Calculated properties

crystal  symmetry  system  method  remark  calculated energy gap [eV]
In<sub>2</sub>Al<sub>5</sub>P<sub>7</sub>  R3m  -  hybrid DFT (HSE06)  -  1.86
Si<sub>5</sub>S<sub>6</sub>  C2/m  +0.8% uniaxial strain along [100]  hybrid DFT (HSE06)  -  0.00
Ag<sub>5</sub>Au  Pmmm  -  hybrid DFT (HSE06)  -  0.00
tetragonal Sr<sub>3</sub>Ru<sub>2</sub>O<sub>7</sub>  -  -  hybrid DFT (HSE06)  -  0.00
BaRh<sub>2</sub>Ga<sub>5</sub>  Immm  -  DFT (r2SCAN)  -  0.00
RuIn<sub>3</sub>  P4<sub>2</sub>/mnm  -1.5% biaxial strain in the (110) plane  hybrid DFT (HSE06)  -  0.48
Ta<sub>4</sub>Fe<sub>2</sub>N  Fd-3m  -  DFT (r2SCAN)  -  0.00
TmPtAs  P6<sub>3</sub>/mmc  -  hybrid DFT (HSE06)  4f levels left out  0.00